PBE+D3(BJ) gives SnO2 (P6222) a unit cell volume (9 atoms) of 206.6 Å³. DFT-PBEsol predicts that AlInCdTe₄ (#82) has a cell volume (14 atoms) of 467.8 Å³. DFT-PBEsol predicts that Cr₂Zr₃C₂N₃ (#107) has a cell volume (20 atoms) of 220.2 Å³ and a volume per atom of 11.01 Å³. DFT-r2SCAN gives NaTaO3 (Pnma) a conventional cell volume of 256.2 Å³ and a number of atoms in the cell of 20. DFT-r2SCAN predicts that Zn₉Cu₂Sc (#141) has a cell volume (48 atoms) of 688.8 Å³. EAM (force field) predicts that L12 Ni₃Cu has a unit cell volume of 45.24 Å³ and a number of formula units Z of 1. vdW-DF2 predicts that ZnSr₃N₂O (#123) has a unit cell volume (Z = 1) of 138.4 Å³. DFT (LDA) gives HgS (#194) a volume of the unit cell of 81.27 Å³ and a number of formula units Z of 2. DFT-r2SCAN predicts that Ga3PAsSb (Cm) has a unit cell volume of 284.5 Å³ and a number of formula units Z of 2. DFT-PBEsol gives Pt2Cu7 (P-31m) a volume of the conventional unit cell of 111.2 Å³ and a number of formula units Z of 1. DFT-PBEsol predicts that Hf₆CO (#149) has a conventional cell volume of 137.6 Å³ and a number of formula units Z of 1. DFT-PBEsol predicts that Zr2Mo2C3Si (Imm2) has a cell volume of 204.9 Å³, a number of formula units Z of 2 and a volume per atom of 12.81 Å³. DFT-r2SCAN predicts that CsNaSe (P4/nmm) has a cell volume V of 202.4 Å³ and a number of atoms in the cell of 6. DFT-HSE06 gives Cu₅Si (#65) a unit cell volume (12 atoms) of 143.9 Å³ and a volume per atom of 11.99 Å³. r²SCAN-L predicts that Pd₂Zr₃Ti (#99) has a volume of the unit cell of 115.1 Å³ and a number of formula units Z of 1. DFT-r2SCAN predicts that LaYGaSn (Amm2) has a unit-cell volume of 224.9 Å³ and a number of atoms in the cell of 8.